With HSE06+D3, we obtain for AlBeAsTe (#160) an E_form of -0.48 eV/atom.
With r2SCAN+rVV10, we obtain for Sn3Te3Se (#11) a Sn 5s partial density of states at the Fermi level per eV per Sn atom of 0.20, a Sn 5p partial density of states at the Fermi level per eV per Sn atom of 0.12, a Te 5s partial density of states at the Fermi level per eV per Te atom of 0.009, a Te 5p partial density of states at the Fermi level per eV per Te atom of 0.47 and a Se 4p partial density of states at the Fermi level per eV per Se atom of 0.21.
With r²SCAN, we obtain for a (111)-oriented surface of ReEuBa2O6 (#225) (Ba-terminated, with 3 O beneath) a work function Φ of 2.43 eV.
Calculations on a (110)-oriented surface of Al9Ir3Gd2 (#63) (Al-terminated, with GdIr2Al5 beneath) with r²SCAN yield a surface energy σ of 1.75 J/m2.
With PBEsol, we obtain for a film, in (100) orientation, of ZnCo2Sc2 (≈10-Å-thick layer with the outermost Co substituted by Fe, indices in the ordered crystal's lattice basis) a mean nearest-neighbour distance of 2.430 Å, an out-of-plane distance between the outermost atoms of 7.882 Å and a distance from a substituted site to the nearest host atom in the film of 2.427 Å.
With r²SCAN, we obtain for VGe2 (#139) a main component V_zz of the EFG tensor at V of 0.26 ×10²¹ V/m², a η_Q(V) of 0.00, an unsigned quadrupole coupling constant (QCC) of V of 0.326 MHz, a highest pure quadrupole resonance frequency of vanadium of 0.070 MHz, a main component V_zz of the EFG tensor at Ge of 0.48 ×10²¹ V/m² and a η_Q(Ge) of 0.00.
Calculations on a (101)-oriented surface of PtMgSi (#62) (Mg2Si-terminated, with Pt beneath) with r²SCAN yield a mean in-plane tensile surface stress of -0.2 N/m.
Calculations on Sc8Ge3PSe4 (#166) with r²SCAN yield a K_0 of 84 GPa.
Calculations on MnPb2O3 (#164) (at the lattice parameters of Ba2MnO3) with PBEsol yield a theoretical energy gap of 0.00 eV.
Calculations on InAu6 (#123) with r²SCAN yield a perceptual lightness L* of 89, a CIE a* of 2, a yellowness (b*) of 20 and a CIELAB chroma C* of 20.
With HSE06, we obtain for Li2RbBN2 (#139) a theoretical energy gap of 4.40 eV.
With r²SCAN, we obtain for GaInLa (#156) a volume per atom of 26.8 A^3/atom.
With r²SCAN, we obtain for VSrSb2 (#166) (at the lattice parameters of SrZrSb2) a total magnetic moment per atom of 0.39 μ_B/atom.
With r²SCAN, we obtain for Y4CNSe2 (P2/m) an E_form of -1.70 eV/atom.
Calculations on Cs2IF (P4/nmm) with r2SCAN+rVV10 yield a hole effective mass in the ab plane of 3.1 mₑ and a hole mass parallel to the c-axis of 22 mₑ.
Calculations on CuMgY2 (#63) with r²SCAN yield a main component V_zz of the EFG tensor at Cu of 1.93 ×10²¹ V/m², a η_Q(Cu) of 0.09, an unsigned quadrupole coupling constant (QCC) of Cu of 10.3 MHz and a highest pure quadrupole resonance frequency of copper of 5.15 MHz.
With r²SCAN, we obtain for TmPS (#62) an electron effective mass along the a axis of 0.11 mₑ, a conduction-band effective mass along b of 0.40 mₑ and a m_e* along c of 20 mₑ.
With r²SCAN, we obtain for Gd2MgGeO6 (P21/c) a site magnetic moment (max.) of 6.86 Bohr magnetons, a μ_0M_s of 0.00 T and an energy of the lowest non-ferromagnetic order relative to the ferromagnetic state of -2 meV per magnetic atom.
Calculations on the random-alloy phase of CaZn3.7Pt1.3 (#191) with r²SCAN yield a mean nearest-neighbour Zn–Zn distance of 2.64 Å, an average zinc–platinum nearest-neighbour (NN) separation of 2.61 Å and a mean nearest-neighbour Pt–Pt distance of 2.74 Å.
Calculations on Al3In4N7 (#160) with PET-MAD-S 1.6 (machine-learned potential) yield a min. optical phonon freq. at Γ (imag. as negative) of 48.29 cm-1.
Calculations on the H interstitial (H_i) in CdP2 (#98) (at the chemical potential limit most favorable to the defect) with r2SCAN with HSE06 band edges (remark: further charges may be stable) yield a formation energy with the Fermi level at midgap of 1.18 eV.
Calculations on In8CuAgNi2 (#89) with PET-OMat-S (machine-learned potential) yield a G_H of 9.47 GPa, a Young's modulus E in the Hill approximation of 27.06 GPa, a C11 of 84.82 GPa, a C12 of 50.33 GPa, a C13 of 52.89 GPa and a C33 of 83.85 GPa.
With r²SCAN, we obtain for InLuSe2 (#166) an E_form of -1.44 eV/atom.
Calculations on VRuSrO6 (#143) (T = 600 K) with r²SCAN yield a grain-interior phonon thermal conductivity parallel to a at 100 nm grain size of 2.5 W/mK, a lattice thermal conductivity κ_L of an individual 100 nm crystallite along the b axis of 2.5 W/mK and a κ_L along c in a single 100 nm grain of 1.4 W/mK.
Calculations on Li5NI2 (#71) with PET-OMAD-S+D3(BJ) (machine-learned potential) yield a G_H of 9.94 GPa, a Young's modulus E in the Hill approximation of 26.76 GPa, a Poisson's ratio (Hill) of 0.346, a longitudinal sound velocity v_l (polycrystalline) of 3.514 km s⁻¹, a polycrystalline shear wave velocity of 1.706 km s⁻¹ and an elastic Debye temperature θ_D of 216.3 K.
Calculations on RuSbO4 (P2/c) with r2SCAN shifted to the HSE06 gap yield a n(0) of 2.57, an ion-clamped dielectric constant of 6.61, a real part of the complex refractive index at 589 nm of 2.95, a double refraction at long wavelengths of 0.288, a refractive-index anisotropy at 589 nm of 0.726 and an energy at which direct absorption first reaches 1 per micrometre of 1.95 eV.
With r²SCAN, we obtain for a (010)-oriented surface of YAsS (#62) (YAsS-terminated, with YAsS beneath) a surface relaxation Δz of the outer Y atoms (relative to the slab center, outward positive) of -0.33 Å, a surface relaxation Δz of the outer As atoms (relative to the slab center, outward positive) of 0.09 Å and a surface relaxation Δz of the outer S atoms (relative to the slab center, outward positive) of 0.17 Å.
With r2SCAN+rVV10, we obtain for tetragonal In(110)/monoclinic Al2Ge2O7(110) a shortest nearest-neighbor distance across the interface of 2.14 Å and an interface dipole potential of -0.580 eV.
With r²SCAN, we obtain for Sr3Zn2In (P4/mmm) a K_0 of 29 GPa.
With r2SCAN + SOC, we obtain for n-type conduction in MgBi2Te4 (#166) (remark: The undoped crystal's own electrons and holes change the coefficient by 10 μV/K or more up to 10¹⁹ per cm³ at 600 K and up to 10¹⁹ at 900 K, and the second set's often at heavier doping and lower temperature too. Those values hang on the gap, and on giving electrons and holes the same relaxation time. r2SCAN usually makes a gap too narrow. HSE06 gives these bands a gap of 0.32 eV) a peak τ-scaled power factor σS²/τ at 300 K of 3.2 ×10¹⁰ W/(m K² s), a peak τ-scaled power factor σS²/τ at 600 K of 9.1 ×10¹⁰ W/(m K² s) and a peak τ-scaled power factor σS²/τ at 900 K of 18 ×10¹⁰ W/(m K² s).
With r2SCAN+U, we obtain for TiV2O6 (Pmn21) an E_form of -2.73 eV/atom.
With r2SCAN with HSE06 band edges, we obtain for a NiSi2/Si(110) stack, with Mo segregated at the interface (remark: this method failed a lab check: a barrier's change on adding atoms) an n-SBH of 0.304 eV and a p-SBH of 0.815 eV.